Computed values

Within vdW-DF-cx, CsNdTe2 (P63/mmc) is found to have a conventional cell volume of 324.7 Å³ and a number of atoms in the cell of 8.
Within DFT (PBEsol), Al2Ru3Ti (P-3m1, no. 164) is found to have a conventional cell volume of 80.96 Å³ and a number of formula units Z of 1.
C20H17N3O3 (P1, no. 1) was studied in r2SCAN+rVV10, where its conventional cell volume (Z = 1) equals 403.8 Å³.
Within DFT (PBEsol), AlIn2P2Sb2Ti (P1, no. 1) is found to have a conventional cell volume of 217.4 Å³ and a number of formula units Z of 1.
Within r2SCAN meta-GGA, Ge8InNi6TlY4 (I-42m, no. 121) is found to have a conventional cell volume of 690.3 Å³ and a number of atoms in the cell of 40.
Within DFT (PBEsol), C2TaTi (P4/mmm, no. 123) is found to have a conventional cell volume (4 atoms) of 41.93 Å³.
Within r2SCAN+U+rVV10, Zn2MnSnO6 (P2221) is found to have a conventional cell volume (80 atoms) of 897.6 Å³ and a volume per atom of 11.22 Å³.
InO3Sc (R3c, no. 161) was studied in DFT (PBEsol), where its conventional cell volume (hexagonal axes) equals 363.9 Å³ and its number of formula units Z equals 6.
Within PET-OMAD-S (machine-learned potential), AsF3 (Fm-3m) is found to have a conventional cell volume (16 atoms) of 154.5 Å³ and a volume per atom of 9.656 Å³.
Within r2SCAN meta-GGA, RbLiCd3O4 (Cm) is found to have a conventional cell volume of 278.8 Å³ and a number of formula units Z of 2.
Co2Ni4Si3 (Amm2) was studied in r2SCAN meta-GGA, where its conventional cell volume (18 atoms) equals 192.1 Å³.
AlCoLiV (F-43m, no. 216) was studied in vdW-DF-cx, where its conventional cell volume (16 atoms) equals 188.0 Å³.